Calculated properties

crystal; symmetry; method; result
RbCuPaSe3; Cmcm; r2SCAN+rVV10; "mean Bader charge on rubidium atoms 0.81 e; mean Bader charge on copper atoms 0.32 e; mean Bader charge on protactinium atoms 2.07 e; mean Bader charge on selenium atoms -1.07 e"
cubic YbLiCs₂At₆; Fm-3m, cubic; r2SCAN+rVV10; "mean Bader charge on cesium atoms 0.84 e; mean Bader charge on lithium atoms 0.90 e; mean Bader charge on ytterbium atoms 1.65 e; mean Bader charge on astatine atoms -0.70 e"
tetragonal CuZr₂Sc; P4mm, tetragonal; DFT (r2SCAN); "mean Bader charge on scandium atoms 1.24 e; mean Bader charge on zirconium atoms 0.17 e; mean Bader charge on copper atoms -1.46 e"
orthorhombic Sn₅Pt₃La₂; Cmc2₁, orthorhombic; DFT (r2SCAN); "mean Bader charge on lanthanum atoms 1.50 e; mean Bader charge on platinum atoms -1.43 e; mean Bader charge on tin atoms 0.26 e"
hexagonal PbCuHo; P6₃/mmc, hexagonal; DFT (r2SCAN); "mean Bader charge on holmium atoms 1.56 e; mean Bader charge on copper atoms -0.43 e; mean Bader charge on lead atoms -1.13 e"
tetragonal GaInAu₂Sr; I-4m2, tetragonal; DFT (r2SCAN); "mean Bader charge on strontium atoms 1.46 e; mean Bader charge on gold atoms -1.09 e; mean Bader charge on indium atoms 0.46 e; mean Bader charge on gallium atoms 0.26 e"
monoclinic Mn₈Ca₅Sr₃O₂₃; Pm, monoclinic; r2SCAN+U; "mean Bader charge on strontium atoms 1.61 e; mean Bader charge on calcium atoms 1.61 e; mean Bader charge on manganese atoms 1.94 e; mean Bader charge on oxygen atoms -1.24 e"
monoclinic AgLaTe₂; P2/m, monoclinic; r2SCAN+rVV10; "mean Bader charge on silver atoms 0.12 e; mean Bader charge on lanthanum atoms 1.71 e; mean Bader charge on tellurium atoms -0.92 e"
monoclinic Cm(OH)₂Cl; P2₁/m, monoclinic; DFT (r2SCAN); "mean net Bader charge per curium atom 2.19 e; mean Bader charge on oxygen atoms -1.29 e; mean Bader charge on hydrogen atoms 0.58 e; mean Bader charge on chlorine atoms -0.76 e"
Rb2InBr5; I4mm; r2SCAN+rVV10; "mean Bader charge on rubidium atoms 0.88 e; mean Bader charge on indium atoms 1.46 e; mean Bader charge on bromine atoms -0.64 e"
Zn2PdCl6; C2/c; r2SCAN+rVV10; "mean Bader charge on zinc atoms 1.19 e; mean Bader charge on palladium atoms 0.71 e; mean Bader charge on chlorine atoms -0.52 e"
trigonal Ag₂HPO₄; P3₁12, trigonal; DFT (r2SCAN); "mean Bader charge on silver atoms 0.70 e; mean Bader charge on hydrogen atoms 0.67 e; mean Bader charge on phosphorus atoms 3.86 e; mean Bader charge on oxygen atoms -1.48 e"
orthorhombic Zn₃Ni₂Co; Cmmm, orthorhombic; DFT (r2SCAN); "mean Bader charge on cobalt atoms -0.03 e; mean Bader charge on nickel atoms -0.25 e; mean Bader charge on zinc atoms 0.18 e"
Be4B; P4/nmm; DFT (r2SCAN); "mean Bader charge on beryllium atoms 1.23 e; mean Bader charge on boron atoms -4.92 e"
monoclinic Bi₂Pt₆P; C2/m, monoclinic; DFT (r2SCAN); "mean Bader charge on platinum atoms -0.38 e; mean Bader charge on bismuth atoms 0.97 e; mean Bader charge on phosphorus atoms 0.33 e"
Ra2LaMoO6; C2/m; r2SCAN+U; "mean Bader charge on radium atoms 1.62 e; mean Bader charge on lanthanum atoms 2.07 e; mean Bader charge on molybdenum atoms 2.66 e; mean Bader charge on oxygen atoms -1.33 e"
Ag5AsSe4; P1; r2SCAN+rVV10; "mean Bader charge on silver atoms 0.29 e; mean Bader charge on arsenic atoms 0.54 e; mean Bader charge on selenium atoms -0.49 e"
NpSn2S4; Cmmm; r2SCAN+rVV10; "mean Bader charge on neptunium atoms 2.01 e; mean Bader charge on tin atoms 1.09 e; mean Bader charge on sulfur atoms -1.05 e"
Ti2Ir3In2; R-3m; DFT (r2SCAN); "mean Bader charge on titanium atoms 1.57 e; mean Bader charge on iridium atoms -1.41 e; mean Bader charge on indium atoms 0.54 e"
hexagonal Mn₃CrSc₂; P6₃/mmc, hexagonal; DFT (r2SCAN); "mean Bader charge on scandium atoms 1.42 e; mean Bader charge on chromium atoms -0.54 e; mean Bader charge on manganese atoms -0.77 e"
tetragonal Au₂ZnGeTe₄; I-42m, tetragonal; r2SCAN+rVV10; "mean Bader charge on zinc atoms 0.56 e; mean Bader charge on gold atoms -0.27 e; mean Bader charge on germanium atoms 0.43 e; mean Bader charge on tellurium atoms -0.11 e"
orthorhombic CrAlPt₂O₈; Immm, orthorhombic; DFT (r2SCAN); "mean Bader charge on platinum atoms 1.83 e; mean Bader charge on aluminum atoms 2.60 e; mean Bader charge on chromium atoms 2.09 e; mean Bader charge on oxygen atoms -1.04 e"
tetragonal NiCoBaAs₂; I-4m2, tetragonal; DFT (r2SCAN); "mean Bader charge on barium atoms 1.30 e; mean Bader charge on cobalt atoms 0.25 e; mean Bader charge on nickel atoms 0.03 e; mean Bader charge on arsenic atoms -0.79 e"
Tl3AgS2; C2/m; r2SCAN+rVV10; "mean Bader charge on thallium atoms 0.49 e; mean Bader charge on silver atoms 0.38 e; mean Bader charge on sulfur atoms -0.92 e"
cubic Pr₂₁Fe₈C₁₂Bi₇; Fm-3m, cubic; DFT (r2SCAN); "mean Bader charge on praseodymium atoms 1.45 e; mean Bader charge on iron atoms 0.27 e; mean Bader charge on carbon atoms -1.68 e; mean Bader charge on bismuth atoms -1.77 e"
tetragonal Zn₅La₂Si₃; P-4m2, tetragonal; DFT (r2SCAN); "mean Bader charge on lanthanum atoms 1.48 e; mean Bader charge on zinc atoms -0.28 e; mean Bader charge on silicon atoms -0.52 e"
monoclinic Y₄Te₅Se; C2/m, monoclinic; r2SCAN+rVV10; "mean Bader charge on yttrium atoms 1.86 e; mean Bader charge on tellurium atoms -1.20 e; mean Bader charge on selenium atoms -1.46 e"
Ni6Cu2Ga; P42/mnm; DFT (r2SCAN); "mean Bader charge on nickel atoms -0.07 e; mean Bader charge on copper atoms 0.00 e; mean Bader charge on gallium atoms 0.42 e"
tetragonal In₇Pt₂Y; I4/mmm, tetragonal; DFT (r2SCAN); "mean Bader charge on yttrium atoms 1.48 e; mean Bader charge on platinum atoms -1.36 e; mean Bader charge on indium atoms 0.18 e"
monoclinic PuMnPb₂O₆; C2/m, monoclinic; r2SCAN+U; "mean Bader charge on lead atoms 1.38 e; mean Bader charge on manganese atoms 1.84 e; mean Bader charge on plutonium atoms 2.50 e; mean Bader charge on oxygen atoms -1.18 e"
tetragonal HfGeTe; P4/nmm, tetragonal; r2SCAN+rVV10; "mean Bader charge on hafnium atoms 1.65 e; mean Bader charge on germanium atoms -0.68 e; mean Bader charge on tellurium atoms -0.98 e"
tetragonal Pt₂FeCr; I-4m2, tetragonal; DFT (r2SCAN); "mean Bader charge on chromium atoms 1.01 e; mean Bader charge on iron atoms 0.70 e; mean Bader charge on platinum atoms -0.85 e"